[PBEsol] Bi2MnAlO6 in R3 (remark: another spin order may be lower): magnetic moment = 4.0 μB per formula unit